Computed values

According to MS1, cubic NiLuLiGe in F-43m has a cell volume (Z = 4) of 231.4 Å³.
According to r2SCAN, trigonal NbZrCAs in P-3m1 has a unit cell volume of 122.6 Å³ and a number of formula units Z of 2.
According to PET-OMat-S (machine-learned potential), trigonal Ti<sub>2</sub>TaSiC<sub>4</sub> in P3m1 has a volume of the unit cell of 102.9 Å³ and a number of atoms in the cell of 8.
According to PBEsol, cubic AuSr<sub>2</sub>P in Fm-3m has a conventional cell volume of 406.8 Å³ and a number of formula units Z of 4.
At the MACE-MPA-0 (machine-learned potential) level, monoclinic Cu<sub>3</sub>Co<sub>3</sub>Ni<sub>5</sub> in Cm shows a cell volume (Z = 2) of 247.2 Å³ and a volume per atom of 11.24 Å³.
At the r2SCAN level, monoclinic TaGaO<sub>4</sub> in C2/m shows a unit cell volume of 301.6 Å³ and a number of formula units Z of 4.
At the PET-OMAD-S (machine-learned potential) level, orthorhombic HgAg<sub>2</sub>SiSe<sub>4</sub> in Pmn2<sub>1</sub> shows a unit cell volume of 400.4 Å³, a number of formula units Z of 2 and a volume per atom of 25.03 Å³.
According to HSE06, tetragonal Rh<sub>4</sub>MnTa<sub>3</sub> in I4/mmm has a cell volume of 244.1 Å³, a number of formula units Z of 2 and a volume per atom of 15.26 Å³.
According to r2SCAN, tetragonal Al<sub>5</sub>Pt<sub>2</sub>Ti in I4/mmm has a cell volume V (16 atoms) of 242.0 Å³ and a volume per atom of 15.13 Å³.
At the PBEsol level, orthorhombic CuPtPS<sub>2</sub> in Cmc2<sub>1</sub> shows a unit cell volume (20 atoms) of 324.8 Å³.
At the r2SCAN+rVV10 level, orthorhombic VCrI<sub>4</sub> in Imma shows a volume of the conventional unit cell (Z = 4) of 776.4 Å³.
According to r2SCAN, triclinic Cu<sub>9</sub>K<sub>2</sub>S<sub>6</sub> in P1 has a unit cell volume of 290.7 Å³, a number of atoms in the cell of 17 and a volume per atom of 17.10 Å³.
According to PET-MAD-S 1.6+D3(BJ) (machine-learned potential), F3KRb2 in C2/c has a conventional cell volume of 497.9 Å³ and a number of formula units Z of 4.
At the SevenNet-0 (machine-learned potential) level, BaIrPtS5O in P1 shows a unit cell volume of 201.0 Å³ and a number of formula units Z of 1.
At the r2SCAN+U level, rhombohedral Cr<sub>2</sub>O<sub>3</sub> in R-3c shows a unit cell volume (hexagonal axes) of 291.3 Å³ and a number of formula units Z of 6.
According to r2SCAN, LiAlSi in F-43m has a conventional cell volume of 207.0 Å³ and a number of formula units Z of 4.